First-principles data

BaLaNO (Pca2$_1$), at 600 K
functional: r2SCAN meta-GGA
a-axis κ$_{ph}$ within one 100 nm crystallite: 2.0 W/(m·K)
grain-interior phonon thermal conductivity parallel to b at 100 nm grain size: 1.5 W/(m·K)
phonon thermal conductivity in the c direction inside one 100 nm grain: 3.6 W/(m·K)

BaOSZn (Cmcm), at 600 K
functional: r2SCAN meta-GGA
a-axis κ$_{ph}$ within one 100 nm crystallite: 1.4 W/(m·K)
grain-interior phonon thermal conductivity parallel to b at 100 nm grain size: 0.96 W/(m·K)
phonon thermal conductivity in the c direction inside one 100 nm grain: 1.7 W/(m·K)

Cr$_5$KS$_8$ (C2/m), at 300 K
functional: r2SCAN meta-GGA
a-axis κ$_{ph}$ within one 100 nm crystallite: 1.8 W/(m·K)
grain-interior phonon thermal conductivity parallel to b at 100 nm grain size: 6.5 W/(m·K)
phonon thermal conductivity in the c direction inside one 100 nm grain: 1.4 W/(m·K)

CaF$_4$Sr (I4$_1$/amd), at 600 K
functional: r2SCAN meta-GGA
a-axis κ$_{ph}$ within one 100 nm crystallite: 2.1 W/(m·K)
grain-interior phonon thermal conductivity parallel to b at 100 nm grain size: 2.1 W/(m·K)
phonon thermal conductivity in the c direction inside one 100 nm grain: 2.3 W/(m·K)

CuS$_2$Sc (Pnma), at 300 K
functional: r2SCAN meta-GGA
a-axis κ$_{ph}$ within one 100 nm crystallite: 1.4 W/(m·K)
grain-interior phonon thermal conductivity parallel to b at 100 nm grain size: 1.8 W/(m·K)
phonon thermal conductivity in the c direction inside one 100 nm grain: 1.3 W/(m·K)

As$_2$Mg$_2$O$_8$Sr (P$\bar{1}$), at 600 K
functional: r2SCAN meta-GGA
a-axis κ$_{ph}$ within one 100 nm crystallite: 1.8 W/(m·K)
grain-interior phonon thermal conductivity parallel to b at 100 nm grain size: 1.3 W/(m·K)
phonon thermal conductivity in the c direction inside one 100 nm grain: 1.4 W/(m·K)

O$_7$TaY$_3$ (P$\bar{1}$), at 300 K
functional: r2SCAN meta-GGA
a-axis κ$_{ph}$ within one 100 nm crystallite: 2.2 W/(m·K)
grain-interior phonon thermal conductivity parallel to b at 100 nm grain size: 2.2 W/(m·K)
phonon thermal conductivity in the c direction inside one 100 nm grain: 2.5 W/(m·K)

Ba$_3$HfMn$_2$O$_9$ (P6$_3$/mmc), at 600 K
functional: r2SCAN+U
a-axis κ$_{ph}$ within one 100 nm crystallite: 2.4 W/(m·K)
grain-interior phonon thermal conductivity parallel to b at 100 nm grain size: 2.4 W/(m·K)
phonon thermal conductivity in the c direction inside one 100 nm grain: 2.8 W/(m·K)

Al$_2$Cu$_2$S$_3$Se (C2), at 600 K
functional: r2SCAN meta-GGA
a-axis κ$_{ph}$ within one 100 nm crystallite: 1.6 W/(m·K)
grain-interior phonon thermal conductivity parallel to b at 100 nm grain size: 1.4 W/(m·K)
phonon thermal conductivity in the c direction inside one 100 nm grain: 1.5 W/(m·K)

NaLiS (P4/nmm), at 600 K
functional: r2SCAN meta-GGA
a-axis κ$_{ph}$ within one 100 nm crystallite: 1.9 W/(m·K)
grain-interior phonon thermal conductivity parallel to b at 100 nm grain size: 1.9 W/(m·K)
phonon thermal conductivity in the c direction inside one 100 nm grain: 1.5 W/(m·K)

NaBeSb (P63/mmc), at 300 K
functional: r2SCAN meta-GGA
a-axis κ$_{ph}$ within one 100 nm crystallite: 6.5 W/(m·K)
grain-interior phonon thermal conductivity parallel to b at 100 nm grain size: 6.5 W/(m·K)
phonon thermal conductivity in the c direction inside one 100 nm grain: 1.0 W/(m·K)

AsMnO$_6$Sr$_2$ (I4/m), at 600 K
functional: r2SCAN+U
a-axis κ$_{ph}$ within one 100 nm crystallite: 2.8 W/(m·K)
grain-interior phonon thermal conductivity parallel to b at 100 nm grain size: 2.8 W/(m·K)
phonon thermal conductivity in the c direction inside one 100 nm grain: 1.9 W/(m·K)

P$_2$Se$_6$Zr (R3), at 300 K
functional: r2SCAN+rVV10
a-axis κ$_{ph}$ within one 100 nm crystallite: 1.9 W/(m·K)
grain-interior phonon thermal conductivity parallel to b at 100 nm grain size: 1.9 W/(m·K)
phonon thermal conductivity in the c direction inside one 100 nm grain: 0.51 W/(m·K)

LiNiPO4 (Cmcm), at 300 K
functional: r2SCAN+U
a-axis κ$_{ph}$ within one 100 nm crystallite: 6.8 W/(m·K)
grain-interior phonon thermal conductivity parallel to b at 100 nm grain size: 6.0 W/(m·K)
phonon thermal conductivity in the c direction inside one 100 nm grain: 7.1 W/(m·K)

CoCrO4 (Cmcm), at 600 K
functional: r2SCAN+U
a-axis κ$_{ph}$ within one 100 nm crystallite: 4.2 W/(m·K)
grain-interior phonon thermal conductivity parallel to b at 100 nm grain size: 2.8 W/(m·K)
phonon thermal conductivity in the c direction inside one 100 nm grain: 3.0 W/(m·K)

Ba$_2$S$_3$Zn (Pnma), at 300 K
functional: r2SCAN+rVV10
a-axis κ$_{ph}$ within one 100 nm crystallite: 1.2 W/(m·K)
grain-interior phonon thermal conductivity parallel to b at 100 nm grain size: 2.0 W/(m·K)
phonon thermal conductivity in the c direction inside one 100 nm grain: 1.1 W/(m·K)

Fe$_2$O$_{18}$Se$_6$Sr$_3$ (R$\bar{3}$c), at 600 K
functional: r2SCAN+U
a-axis κ$_{ph}$ within one 100 nm crystallite: 1.2 W/(m·K)
grain-interior phonon thermal conductivity parallel to b at 100 nm grain size: 1.2 W/(m·K)
phonon thermal conductivity in the c direction inside one 100 nm grain: 0.96 W/(m·K)

MgO$_5$Ti$_2$ (C2/c), at 600 K
functional: r2SCAN meta-GGA
a-axis κ$_{ph}$ within one 100 nm crystallite: 3.3 W/(m·K)
grain-interior phonon thermal conductivity parallel to b at 100 nm grain size: 3.2 W/(m·K)
phonon thermal conductivity in the c direction inside one 100 nm grain: 4.0 W/(m·K)

Cu2FeSnS4 (P-42m), at 300 K
functional: r2SCAN meta-GGA
a-axis κ$_{ph}$ within one 100 nm crystallite: 4.1 W/(m·K)
grain-interior phonon thermal conductivity parallel to b at 100 nm grain size: 4.1 W/(m·K)
phonon thermal conductivity in the c direction inside one 100 nm grain: 3.8 W/(m·K)

MnS$_{14}$Sn$_2$Y$_6$ (P3), at 300 K
functional: r2SCAN meta-GGA
a-axis κ$_{ph}$ within one 100 nm crystallite: 0.92 W/(m·K)
grain-interior phonon thermal conductivity parallel to b at 100 nm grain size: 0.92 W/(m·K)
phonon thermal conductivity in the c direction inside one 100 nm grain: 1.0 W/(m·K)

Ba2Y(CO3)2F3 (Pbcn), at 600 K
functional: r2SCAN meta-GGA
a-axis κ$_{ph}$ within one 100 nm crystallite: 0.97 W/(m·K)
grain-interior phonon thermal conductivity parallel to b at 100 nm grain size: 0.95 W/(m·K)
phonon thermal conductivity in the c direction inside one 100 nm grain: 0.98 W/(m·K)

K3FeO3 (C2/m), at 300 K
functional: r2SCAN+U
a-axis κ$_{ph}$ within one 100 nm crystallite: 1.5 W/(m·K)
grain-interior phonon thermal conductivity parallel to b at 100 nm grain size: 0.93 W/(m·K)
phonon thermal conductivity in the c direction inside one 100 nm grain: 1.1 W/(m·K)

AlS$_7$VY$_3$ (P6$_3$), at 300 K
functional: r2SCAN meta-GGA
a-axis κ$_{ph}$ within one 100 nm crystallite: 1.2 W/(m·K)
grain-interior phonon thermal conductivity parallel to b at 100 nm grain size: 1.2 W/(m·K)
phonon thermal conductivity in the c direction inside one 100 nm grain: 2.2 W/(m·K)

LaBiO3 (R3c), at 300 K
functional: r2SCAN meta-GGA
a-axis κ$_{ph}$ within one 100 nm crystallite: 2.2 W/(m·K)
grain-interior phonon thermal conductivity parallel to b at 100 nm grain size: 2.2 W/(m·K)
phonon thermal conductivity in the c direction inside one 100 nm grain: 1.8 W/(m·K)

GeHg$_2$Se$_4$ (I$\bar{4}$), at 300 K
functional: r2SCAN+rVV10
a-axis κ$_{ph}$ within one 100 nm crystallite: 0.77 W/(m·K)
grain-interior phonon thermal conductivity parallel to b at 100 nm grain size: 0.77 W/(m·K)
phonon thermal conductivity in the c direction inside one 100 nm grain: 0.46 W/(m·K)

As$_4$CdGa$_4$Se (R3m), at 600 K
functional: r2SCAN meta-GGA
a-axis κ$_{ph}$ within one 100 nm crystallite: 4.6 W/(m·K)
grain-interior phonon thermal conductivity parallel to b at 100 nm grain size: 4.6 W/(m·K)
phonon thermal conductivity in the c direction inside one 100 nm grain: 1.4 W/(m·K)

Ba$_3$CaSn$_2$ (Ibam), at 300 K
functional: r2SCAN meta-GGA
a-axis κ$_{ph}$ within one 100 nm crystallite: 0.60 W/(m·K)
grain-interior phonon thermal conductivity parallel to b at 100 nm grain size: 0.66 W/(m·K)
phonon thermal conductivity in the c direction inside one 100 nm grain: 0.92 W/(m·K)

SiTe$_4$Zr (Cmc2$_1$), at 300 K
functional: r2SCAN+rVV10
a-axis κ$_{ph}$ within one 100 nm crystallite: 5.6 W/(m·K)
grain-interior phonon thermal conductivity parallel to b at 100 nm grain size: 0.52 W/(m·K)
phonon thermal conductivity in the c direction inside one 100 nm grain: 1.7 W/(m·K)

GeIn$_2$S (I$\bar{4}$2d), at 300 K
functional: r2SCAN+rVV10
a-axis κ$_{ph}$ within one 100 nm crystallite: 4.2 W/(m·K)
grain-interior phonon thermal conductivity parallel to b at 100 nm grain size: 4.2 W/(m·K)
phonon thermal conductivity in the c direction inside one 100 nm grain: 3.8 W/(m·K)

O$_6$Si$_2$SrV (C2/c), at 600 K
functional: r2SCAN+U
a-axis κ$_{ph}$ within one 100 nm crystallite: 3.0 W/(m·K)
grain-interior phonon thermal conductivity parallel to b at 100 nm grain size: 2.3 W/(m·K)
phonon thermal conductivity in the c direction inside one 100 nm grain: 4.2 W/(m·K)

Cu$_4$Te$_4$Ti (I$\bar{4}$2m), at 300 K
functional: r2SCAN meta-GGA
a-axis κ$_{ph}$ within one 100 nm crystallite: 2.1 W/(m·K)
grain-interior phonon thermal conductivity parallel to b at 100 nm grain size: 2.1 W/(m·K)
phonon thermal conductivity in the c direction inside one 100 nm grain: 1.8 W/(m·K)

AlPS4 (I222), at 300 K
functional: r2SCAN+rVV10
a-axis κ$_{ph}$ within one 100 nm crystallite: 15 W/(m·K)
grain-interior phonon thermal conductivity parallel to b at 100 nm grain size: 0.59 W/(m·K)
phonon thermal conductivity in the c direction inside one 100 nm grain: 0.81 W/(m·K)